BaGa2Al2 (space group C2/m)
functional: SevenNet-l3i5 (machine-learned potential)
cell volume (20 atoms): 468.6 Å³

tetragonal Zn$_{3}$Sc$_{2}$N$_{4}$ (space group P4/mmm)
functional: r²SCAN
cell volume: 123.4 Å³
number of formula units Z: 1